Computed values

compound	symmetry	case	functional	result
cubic zinc indium sulfide	Fd3̄m	electrons as charge carriers	HSE06 + spin-orbit coupling	peak thermoelectric power factor per relaxation time at 300 K for a thermopower magnitude of 100 μV/K or more 1.7 ×10¹⁰ W/(m K² s); peak thermoelectric power factor per relaxation time at 600 K for a thermopower magnitude of 100 μV/K or more 21 ×10¹⁰ W/(m K² s)
hexagonal Ba₃Ir(CN)₃	P6₃/m	electrons as charge carriers	HSE06 + spin-orbit coupling	maximum power factor divided by relaxation time at 300 K 3.8 ×10¹⁰ W/(m K² s); maximum power factor divided by relaxation time at 600 K 11 ×10¹⁰ W/(m K² s); maximum power factor divided by relaxation time at 900 K 19 ×10¹⁰ W/(m K² s)